Computed values

MoW2S4Se2 (space group P-3m1) by rev-vdW-DF2 => cell volume V (9 atoms) 167.9 Å³
BaCuAs2 (space group Cmcm) by DFT (r2SCAN) => conventional cell volume 365.5 Å³, number of formula units Z 4
CdIn4Sb4S (space group #82) by r²SCAN+rVV10 => unit cell volume (Z = 2) 653.2 Å³
K2NiF4-type Ba2ZrO4 by SevenNet-l3i5 (machine-learned potential) => conventional cell volume 245.7 Å³, number of atoms in the cell 14
CaGa4O7 (space group #15) by hybrid DFT (HSE06) => conventional cell volume 653.3 Å³, number of atoms in the cell 48, volume per atom 13.61 Å³
NiAs-type MgTe by DFT-LDA => unit cell volume 99.92 Å³, number of atoms in the cell 4
AlGa3P2As2 (space group #2) by r²SCAN+D4 => conventional cell volume (16 atoms) 345.7 Å³
Ag2CdSiSe4 (space group Ama2) by DFT (PBE) => unit cell volume 872.8 Å³, number of atoms in the cell 32